With r²SCAN + SOC, we obtain for holes in the valence band of hashemite (barium chromate(VI)) (remark: The holes are so heavy that they may hop rather than move in bands, which the calculation assumes) a highest power factor over relaxation time (300 K) of 11 ×10¹⁰ W/(m K² s), a highest power factor over relaxation time (600 K) of 16 ×10¹⁰ W/(m K² s) and a highest power factor over relaxation time (900 K) of 17 ×10¹⁰ W/(m K² s).
With r²SCAN, we obtain for monoclinic Pd5Bi2Se2 in C2/m, no. 12 a mean Bader basin volume (Pd) of 18.7 Å³, a mean Bader basin volume (Bi) of 27.9 Å³ and a mean Bader basin volume (Se) of 26.6 Å³.
Calculations on NaLiS in P4/nmm with r²SCAN yield an electron effective mass of 0.35 electron masses.
With DFT-LDA, we obtain for monoclinic RuSe4 in C2/m, no. 12 (+3% biaxial strain in the (001) plane, other dimensions held) a density of states within about 0.2 eV of the Fermi level of 0.323 states/eV per atom.
With rev-vdW-DF2, we obtain for PtSe2 in R-3m a lowest optical phonon at the zone centre (negative if imaginary) of 168.4 cm⁻¹.
With r²SCAN, we obtain for Pd5CuAs in P4/mmm a mean interband ε2 from 800 to 2500 nm of 35.
With r²SCAN with HSE06 band edges, we obtain for a Bi-on-Cu antisite defect in triclinic BiCuW2O8 in P-1, no. 2 (remark: further charges may be stable) a transition level above valence band (+2/+1) of 1.65 eV, a transition level below conduction band (+2/+1) of 0.70 eV, a transition level above valence band (+1/0) of 2.31 eV and a transition level below conduction band (+1/0) of 0.04 eV.
Calculations on SrSn (010) on a Ba3Nb2O8 (0001) substrate with r²SCAN+rVV10 yield a shortest distance across of 2.51 Å.
With r²SCAN, we obtain for monoclinic ScZrNiSi2 in C2/m, no. 12 an interband ε2 (0.5 eV) of 34, an interband ε2 (0.75 eV) of 35, an interband ε2 (1 eV) of 31, an interband ε2 (1.25 eV) of 23, an interband ε2 (1.5 eV) of 18 and an interband ε2 (2 eV) of 19.
Calculations on holes in the valence band of monoclinic ordered PtTe0.5Se1.5 in C2/m, no. 12 with r²SCAN + SOC (remark: The undoped crystal's own electrons and holes change the coefficient by 10 μV/K or more up to 10²⁰ per cm³ at 300 K, up to 10²⁰ at 600 K and up to 10²¹ at 900 K, and the second set's often at heavier doping and lower temperature too. Those values, of which some even have their sign reversed, hang on the gap, and on giving electrons and holes the same relaxation time. r2SCAN usually makes a gap too narrow. HSE06 gives these bands a gap of 0.30 eV) yield a highest power factor over relaxation time (300 K) of 11 ×10¹⁰ W/(m K² s), a highest power factor over relaxation time (600 K) of 16 ×10¹⁰ W/(m K² s) and a highest power factor over relaxation time (900 K) of 15 ×10¹⁰ W/(m K² s).
With OFR2, we obtain for cubic NbRuBi in F-43m, no. 216 a formation energy of -0.1 eV per atom.
Calculations on rhombohedral NiPt2Cu in R-3m, no. 166 with r²SCAN yield a shear modulus of 86.0 GPa, a Young's modulus of 228 GPa, a Poisson ratio of 0.33, a density of 15.7 g/cm³, a hydrostatic bulk modulus of 219 GPa and a universal anisotropy index of 0.71.
With r²SCAN, we obtain for orthorhombic titanium diphosphide in Pnma, no. 62 a bulk modulus of 137 GPa.
With r²SCAN with HSE06 band edges, we obtain for Tb on In's site in InAlN2 in I-42d (in equilibrium with the phases into which the crystal would decompose) a formation energy with Fermi level at valence band top (charge +2) of 1.80 eV, a formation energy with Fermi level at valence band top (charge +1) of 0.81 eV and a formation energy with Fermi level at valence band top (charge 0) of 0.95 eV.
Calculations on Nb2RhS6 in C2/m with r²SCAN+rVV10 yield a states at the Fermi level per eV per atom of its element (Rh 4d) of 0.56, a states at the Fermi level per eV per atom of its element (Nb 4d) of 0.18 and a states at the Fermi level per eV per atom of its element (S 3p) of 0.15.
Calculations on Ba2MgPd4Sn3 in P-4m2 with r²SCAN yield an interband ε2 (0.5 eV) of 74, an interband ε2 (0.75 eV) of 41, an interband ε2 (1 eV) of 25, an interband ε2 (1.25 eV) of 21, an interband ε2 (1.5 eV) of 18 and an interband ε2 (2 eV) of 11.
Calculations on cubic Na3CeF8 in Pm-3m, no. 221 with HSE yield a sizes of the largest moments within atomic spheres (F) of 0.14 μB.
Calculations on Ni (001)/baryte-structured BaSO4 (001) with r²SCAN+rVV10 with HSE06 band edges yield an electron barrier of 3.86 eV.
With r²SCAN, we obtain for HfRu2RhB in P4/mmm a states at the Fermi level of 0.33 per eV per atom.
With r²SCAN+rVV10, we obtain for rhombohedral RhSn3F3 in R-3c, no. 167 a density of 6.54 g/cm³, an energy above competing phases of 32 meV/atom and a cohesive energy of 4.37 eV/atom.
With r²SCAN+rVV10, we obtain for monoclinic KOsONCl5 in P21/m, no. 11 a volume of 24 Å³ per atom.
Calculations on a randomly mixed alloy of Al1.5Y0.5O3 in R-3c, no. 167 with r²SCAN (remark: The cell didn't keep the structure that is given, since its atoms moved up to 1.3 Å from their sites, so its values are those of a distorted form) yield a mean lengths of the given structures bonds (Al–O) of 2.00 Å and a mean lengths of the given structures bonds (Y–O) of 2.34 Å.
With r²SCAN+D3(BJ)-ATM, we obtain for trigonal SrLaAg2Ga2 in P-3m1, no. 164 a volume of 25 Å³ per atom.
With r²SCAN, we obtain for monoclinic Pt2GaSi in P21/m, no. 11 a bulk modulus of 171 GPa.